Compound, Symmetry, Case, Functional, Remark, Result
YPdAsO, P4/nmm, -, r2SCAN, -, field gradient Vzz (Y) 9.16 ×10²¹ V/m²; field gradient's asymmetry (Y) 0.00; field gradient Vzz (As) 2.26 ×10²¹ V/m²; field gradient's asymmetry (As) 0.00; quadrupole coupling size (As) 17.0 MHz; highest NQR line (As) 8.52 MHz
pyrochlore Ce2Zr2O7 (331) surface, -, -, r2SCAN, may be polar, surface energy 1.23 J/m²
CrBr2 (20-1) surface, C2/m, "top layer Br, then Cr, from the bulk band edges", HSE06, -, surface electron affinity 3.34 eV
CoAuAl2, P4/mmm, -, r2SCAN, -, plasma frequency 5.71 eV; rms Fermi velocity 9.93 ×10⁵ m/s; resistivity times mean free path 15.4 ×10⁻¹⁶ Ω m²; lowest plasma frequency 3.48 eV; highest plasma frequency 6.54 eV; resistivity times mean free path along best axis 12.0 ×10⁻¹⁶ Ω m²
Gd2MoO3(SeO3)3, P-1, -, r2SCAN, -, electron mass (at 24° from a) 5.0 m_e; electron mass (at 27° from b) 15 m_e; electron mass (at 15° from [11−1]) 28 m_e
CdAl4P4Se, R3m, -, PBEsol, -, lowest optical phonon at the zone centre (negative if imaginary) 39.05 cm⁻¹; mean electronic relative permittivity 8.209; long-wavelength refractive index (mean over directions) 2.865; birefringence (extraordinary less ordinary index) 0.070
Ti15TcS32, Cm, -, r2SCAN, -, density 3.24 g/cm³; energy above competing phases 31 meV/atom; cohesive energy 4.98 eV/atom
Mg2AuN, R-3m, -, PET-OMat-S (machine-learned potential), -, elastic constant C44 26.33 GPa; Poisson's ratio (Hill average) 0.299; longitudinal speed of sound in a polycrystal 4.276 km/s; transverse speed of sound in a polycrystal 2.289 km/s; elastic Debye temperature 309.3 K
Ba2WMoO8, I-4, -, r2SCAN, -, rms displacement along one axis at 298 K (Ba) 0.097 Å; rms displacement along one axis at 298 K (W) 0.091 Å; rms displacement along one axis at 298 K (Mo) 0.092 Å; rms displacement along one axis at 298 K (O) 0.122 Å
Bi2ZnF8, C2/m, electrons, r2SCAN with spin–orbit coupling, -, highest power factor over relaxation time (300 K) 11 ×10¹⁰ W/(m K² s); highest power factor over relaxation time (600 K) 20 ×10¹⁰ W/(m K² s); highest power factor over relaxation time (900 K) 28 ×10¹⁰ W/(m K² s)
AuGaS2, I-42d, -, HSEsol, -, mean electron effective mass 0.12 electron masses
Mn2Pt9Bi, P4/mmm, -, r2SCAN, -, net magnetic moment 0.84 μB per atom
HfRhAs, Pnma, -, r2SCAN, -, permittivity at 633 nm (ε1) 9.9; permittivity at 633 nm (ε2) 25
Ba3SrCa2W2O12, P1, conduction electrons, HSE06 with spin–orbit coupling, -, Seebeck coefficient at 300 K (doping 1e+18 per cm³) -593 μV/K; Seebeck coefficient at 300 K (doping 1e+19 per cm³) -397 μV/K; Seebeck coefficient at 300 K (doping 1e+20 per cm³) -214 μV/K; Seebeck coefficient at 300 K (doping 1e+21 per cm³) -72 μV/K
1L-MoSe2/TiTe2, -, -, r2SCAN+rVV10, -, unrelaxed work of separation 0.278 J/m²; spacing 3.61 Å; work function of the contact 5.03 eV; change of vacuum level on adding the sheet -0.0662 eV
BiInSnCl6, P-31c, -, r2SCAN+rVV10, -, volume 32.5 Å³ per atom